wurtzite InSb (P63mc) by PBEsol -> cell volume (Z = 2) 138.5 Å³
Li2Ti3Bi4 (P6_3/mcm) by r2SCAN+rVV10 -> unit-cell volume (18 atoms) 397.3 Å³
Ge2Bi2S2Te3 (Cm) by PBE -> conventional cell volume 579.5 Å³, number of atoms in the cell 18, volume per atom 32.20 Å³
Ir2Rh3Pt2 (C2/m) by PET-OMAD-S (machine-learned potential) -> unit cell volume (14 atoms) 196.6 Å³
Li2Ta4O11 (R-3c) by r2SCAN -> unit cell volume (hexagonal axes) 1225 Å³, number of atoms in the cell 102, volume per atom 12.01 Å³
Ti5Zn3 (Cmmm) by PET-OMAD-S (machine-learned potential) -> cell volume (Z = 2) 242.6 Å³
Ni2Pd3Au (P4/mmm) by r2SCAN -> unit cell volume 84.12 Å³, number of atoms in the cell 6, volume per atom 14.02 Å³
MnCu3 (I4/mmm) by r2SCAN -> conventional cell volume 197.6 Å³, number of formula units Z 4, volume per atom 12.35 Å³
lanthanum oxyselenide (P-3m1) by r2SCAN -> volume of the conventional unit cell (Z = 1) 104.0 Å³
NbAgCu4 (F-43m) by SevenNet-0 (machine-learned potential) -> volume of the unit cell (Z = 4) 331.1 Å³
Ti2Nb2RuAl7 (Imm2) by PBEsol -> cell volume 369.6 Å³, number of atoms in the cell 24, volume per atom 15.40 Å³
wurtzite AlP (P63mc) by PBEsol -> unit-cell volume (Z = 2) 81.85 Å³, volume per atom 20.46 Å³